{"compound": "ZrTaCN", "space_group": "P3m1", "method": "r²SCAN", "ΔEf [eV per atom]": -1.21}
{"compound": "PtGaO2", "space_group": "R-3m", "method": "r²SCAN+rVV10, for the best-conducting or the mean polarisation", "ħω_p of the lowest plasmon (most conductive polarisation or polarisation average) [eV]": 4.83}